First-principles data

| formula | space group | method | bulk modulus [GPa] |
|---|---|---|---|
| La₄CoAg₂ | C2/m | r2SCAN | 34 |